r2SCAN predicts that V₅Ge₃B in P6₃/mcm, No. 193 has a shear modulus of 128 GPa, a Young's modulus of 292 GPa, a Poisson ratio of 0.14, a density of 7.01 g/cm³, a hydrostatic bulk modulus of 137 GPa and a universal anisotropy index of 0.04. r2SCAN gives a (201̄)-oriented Fe₂Y₂Si₂C surface in C2/m, No. 12 (terminated by Si over Fe) a moment within spheres of topmost atoms (Fe) of 1.62 μB. r2SCAN+U+rVV10 gives CoNaKBr₄ in P2₁/m, No. 11 a distance to the next valence band of its spin of 0.00 eV. r2SCAN predicts that AgMg₄Y₃ in P4/mmm, No. 123 has a permittivity at 633 nm (ε1) of -9.0 and a permittivity at 633 nm (ε2) of 17. r2SCAN+rVV10 gives C₈H₄Br₃N in P2₁/c, No. 14 a mean Bader basin volume (C) of 10.2 Å³, a mean Bader basin volume (H) of 5.8 Å³, a mean Bader basin volume (N) of 15.0 Å³ and a mean Bader basin volume (Br) of 34.2 Å³. r2SCAN+SOC predicts that electrons in BaAl(BO3)F2 in P-62c has a Seebeck coefficient at 300 K (doping 1e+18 per cm³) of -394 μV/K, a Seebeck coefficient at 300 K (doping 1e+19 per cm³) of -204 μV/K and a Seebeck coefficient at 300 K (doping 1e+20 per cm³) of -61 μV/K. r2SCAN gives Ta₃S₄ in P6₃/m, No. 176 a theoretical band gap of 0.00 eV. GFN1-xTB (tight binding) gives InB4P2As3 in Imm2 (remark: doubtful: it relaxed to a cell whose proportions differ from the given one's by over 8%) a bulk modulus of 117 GPa. vdW-DF-cx predicts that Pt₂TiS₂Se₄ in P3̄m1, No. 164 has a formation energy of -0.71 eV per atom. HSE06+SOC gives electrons in CuAg₂AsS₄ in I4̄, No. 82 a Seebeck coefficient at 300 K (doping 1e+18 per cm³) of -281 μV/K, a Seebeck coefficient at 300 K (doping 1e+19 per cm³) of -114 μV/K, a Seebeck coefficient at 300 K (doping 1e+20 per cm³) of -62 μV/K and a Seebeck coefficient at 300 K (doping 1e+21 per cm³) of -38 μV/K. r2SCAN+SOC predicts that AlLa₃Se₆ in Cmc2₁, No. 36 has a valence spin splitting of 5 meV, a valence spin splitting coefficient α of 0.07 eV Å and a conduction spin splitting of 0.00 meV. revTPSS gives InBiO₃ in Pcca, No. 54 (remark: doubtful: it includes the strain energy of another functional's geometry) a formation energy of -1.33 eV per atom.